formula, space group, functional, result
monoclinic NbTeS, "P2/m, No. 10", rev-vdW-DF2, conventional cell volume (Z = 2) 139.7 Å³
monoclinic NdRhO3, "P21/m, No. 11", r²SCAN+rVV10, volume of the conventional unit cell 359.4 Å³; number of atoms in the cell 30